Computed values

When K3LaBi2Se6 (C2/m) is calculated with r²SCAN+rVV10, the magnetic moment is 0.0 μB/atom.